Calculated properties

SnZrZn4SiGeN8 (No. 1) by r2SCAN meta-GGA -> reciprocal of the direction-averaged inverse hole effective mass 0.677 mₑ, mixing energy relative to Zn4Sn2SiGeN8 and Zn4Zr2SiGeN8 in the P1 structure 0.443 meV atom⁻¹
Li2IrN (lithium iridium nitride) (No. 71) by r2SCAN with the coupling to phonons -> electronic specific heat coefficient γ calculated with r2SCAN 3.12 mJ/(mol K²)
CsCl-type YTl (Pm-3m), (211) surface by DFT (PBE) -> E_surf 0.85 J/m^2
KCu8Se8 (potassium copper selenide) (No. 164) by r2SCAN+rVV10 -> average volume per atom 20.1 Å^3/atom
WTaAl6 intermetallic (No. 12) by DFT (PBE) -> calculated band gap 0.00 eV
zinc-blende BeSe (F-43m) by DFT (PBE) -> reciprocal of the direction-averaged inverse hole effective mass 0.361 mₑ, G_Hill 53.41 GPa, E_Hill 129.7 GPa, elastic stiffness c11 127.7 GPa, elastic stiffness c12 49.67 GPa
Cs2CeS3 (Cmc21) by r2SCAN+rVV10 -> magnetic moment 0.00 μB/atom
Al6ThSmSrH (No. 156) by r2SCAN meta-GGA (remark: 4f moments left out) -> magnetic moment 0.00 μB/atom